Simulation summary

monoclinic BaSr2CdGe4Si (Cm, monoclinic) by PET-MAD-S 1.6 (machine-learned potential) -> cell volume 467.8 Å³, number of formula units Z 2
cubic CuZr (Pm-3m, cubic) by PBEsol -> unit cell volume 33.60 Å³, number of formula units Z 1, volume per atom 16.80 Å³
orthorhombic PdCuAuZn (Pmmm, orthorhombic) by PBEsol -> volume of the conventional unit cell (4 atoms) 55.92 Å³
vacancy-ordered double perovskite Rb2SnCl6 by optB88-vdW -> unit cell volume 1043 Å³, number of formula units Z 4, volume per atom 28.98 Å³
trigonal Ba6AgS5 (P-3m1, trigonal) by PBEsol -> cell volume V 391.1 Å³, number of formula units Z 1
Pt2AgZn (R-3m) by r2SCAN -> cell volume (hexagonal axes) 183.2 Å³, number of atoms in the cell 12, volume per atom 15.27 Å³
tetragonal BaSrCaFeO6 (I-4m2, tetragonal) by PET-OMat-S (machine-learned potential) -> cell volume (20 atoms) 280.4 Å³, volume per atom 14.02 Å³
tetragonal ordered Cd0.5Zn0.5Se (P-4m2, tetragonal) by r2SCAN -> unit cell volume 102.6 Å³, number of atoms in the cell 4, volume per atom 25.64 Å³
TaVC2 (P4/mmm) by optB86b-vdW -> conventional cell volume 40.80 Å³, number of formula units Z 1, volume per atom 10.20 Å³
tetragonal LiAgGa2S4 (I-4, tetragonal) by r2SCAN -> unit-cell volume 332.3 Å³, number of formula units Z 2
WB2 (Cmcm) by PBEsol -> conventional cell volume (12 atoms) 111.1 Å³
Gd2O2BrCl (P4mm) by r2SCAN+rVV10 -> unit-cell volume 110.5 Å³, number of atoms in the cell 6